Simulation summary

When a dilute Mg dopant in TiSi (space group Cmcm) is calculated with r²SCAN (remark: it replaces Ti), the solution enthalpy at the solid solubility limit is 1.02 eV and the ΔV is 4.7 Å³ per solute atom.